Pt9Hf2Sc (P4/mmm)
functional: r2SCAN
average QTAIM atomic volume of Sc: 9.2 Å³
average QTAIM atomic volume of Hf: 11.3 Å³
average QTAIM atomic volume of Pt: 17.7 Å³

ZnMo4V5 (P4/mmm)
functional: r2SCAN
average QTAIM atomic volume of V: 11.0 Å³
average QTAIM atomic volume of Mo: 17.9 Å³
average QTAIM atomic volume of Zn: 15.5 Å³